First-principles data

- monoclinic TlFe3Te3 (space group #11): DFT-r2SCAN total magnetic moment per formula unit 5.00 μB
- cubic perovskite TlMnCl3 (space group Pm-3m): DFT-r2SCAN total magnetic moment per formula unit 0.00 μB
- CuP2MoSe6 (space group C2/m): rev-vdW-DF2 total magnetic moment per formula unit 0.23 μB
- Mn3Fe13 (space group Amm2): DFT-r2SCAN total magnetic moment per formula unit 36.69 μB
- trigonal MnFe2Co4Pt2 (space group #156): MS0 (remark: another spin order may be lower) total magnetic moment per formula unit 16.88 μB
- cubic Cu3Ir4O12 (space group #204): r²SCAN+U (remark: the magnetic order is undecided) total magnetic moment per formula unit 8.19 μB
- monoclinic Li3Mn2SiTe6 (space group #5): DFT-r2SCAN total magnetic moment per formula unit 9.0 μB
- RbSbBr6 (space group C2/c): r²SCAN+rVV10 total magnetic moment per formula unit 0.00 μB
- triclinic C6H23N3NiO7S (space group #2): rMGGAC (remark: another spin order may be lower) total magnetic moment per formula unit 2.00 μB
- chalcopyrite MnGeAs2: DFT-HSE06 (remark: in its own antiferromagnetic order) total magnetic moment per formula unit 0.00 μB
- VSi2O6 (space group C2/c): DFT-HSE06 total magnetic moment per formula unit 1.00 μB
- monoclinic BiInS2 (space group #14): DFT-HSE06 total magnetic moment per formula unit 0.00 μB
- B-phase VO2: DFT (LDA) total magnetic moment per formula unit 0.97 μB
- rhombohedral NbN (space group #166): DFT-PBEsol total magnetic moment per formula unit 0.00 μB
- monoclinic AgSnZnMnSe4 (space group #5): DFT-HSE06 (remark: another spin order may be lower) total magnetic moment per formula unit 4.01 μB
- alpha-PbO: vdW-DF-cx total magnetic moment per formula unit 0.00 μB